1. MnTa2Te6 (space group C2/m): r2SCAN+rVV10 exfoliation energy 24.33 meV/Å²
2. AsTeBr (space group P3m1): r2SCAN+rVV10 exfoliation energy 21.9 meV/Å², exfoliation energy 98 meV/atom, layer step in vacuum level 1.28 eV, layer thickness between outermost nuclei 3.31 Å
3. CuC4NH3I (space group P-1): r2SCAN+rVV10 exfoliation energy 16.2 meV/Å², exfoliation energy 30 meV/atom, layer ionisation energy 4.40 eV, layer electron affinity 3.60 eV
4. Cl4InLi (space group C2/m): r2SCAN+rVV10 exfoliation energy 11.1 meV/Å², exfoliation energy 43 meV/atom, exfoliation energy from a better stacking 11.3 meV/Å², layer ionisation energy 8.40 eV
5. SSiTe (space group P2_1/c): r2SCAN+rVV10 exfoliation energy 13.2 meV/Å², exfoliation energy 57 meV/atom, layer ionisation energy 5.87 eV
6. tungsten sulfoselenide (space group Pc): vdW-DF3-opt2 exfoliation energy 22.4 meV/Å²
7. thallous oxide (space group R-3m): r2SCAN+rVV10 exfoliation energy 23.1 meV/Å², exfoliation energy 82 meV/atom, exfoliation energy from a better stacking 23.2 meV/Å²
8. SbSe (space group Cmce): r2SCAN+D4 exfoliation energy 27.3 meV/Å², exfoliation energy without the dispersion term 14.49 meV/Å²
9. Ni2TaTe3 (space group P2_1/m): r2SCAN+rVV10 exfoliation energy 22.8 meV/Å², exfoliation energy 75 meV/atom, layer states at Fermi level 0.32 per eV per atom, layer work function 4.66 eV, layer thickness between outermost nuclei 3.88 Å
10. HfTe (space group P4/nmm): r2SCAN+D3 exfoliation energy 36.8 meV/Å², exfoliation energy without the dispersion term 9.6 meV/Å²
11. PbC12N4H10Br2 (space group P-1): r2SCAN+rVV10 exfoliation energy 12.8 meV/Å², exfoliation energy 29 meV/atom, layer ionisation energy 5.20 eV
12. Bi2SnSe4 (space group R-3m): r2SCAN+rVV10 exfoliation energy 18.8 meV/Å²